Simulation summary

BiSbSeTe2 [R3m] by PBE+D3(BJ) → volume of the unit cell (hexagonal axes, 15 atoms) 460.2 Å³, volume per atom 30.68 Å³